Computed values

## PdGeO4 (#12), substitutional chromium impurity at the palladium site
r2SCAN+rVV10 with HSE06 band edges results
unpaired electron number in the q = +1 state: 1
unpaired electron number in the q = 0 state: 2
unpaired electron number in the q = -1 state: 3

## Ag2VO6As (#2), substitutional silicon impurity at the arsenic site
r2SCAN with HSE06 band edges results
unpaired electron number in the q = 0 state: 1
unpaired electron number in the q = -1 state: 0.00